Simulation summary

Task: estimate the r2SCAN+rVV10 result for melt-quenched amorphous germanium-antimony-selenium-sulfur (18 at.% Ge, 45 at.% Sb, 6 at.% Se and 31 at.% S) (remark: a learned potential made the glass).
Answer: lattice vibrational entropy at 300 K 4.77 k_B per atom and zero-point energy 28.5 meV/atom